ordered Mg0.25Hg0.75Se in P-43m, start: HSE06; G0W0@HSE06 (with r²SCAN's spin-orbit coupling added); lowest direct QP gap from one-shot GW on HSE06 with spin-orbit interaction included 0.92 eV; Eg^dir − Eg (HSE06+G0W0, with SOC) 0.00 eV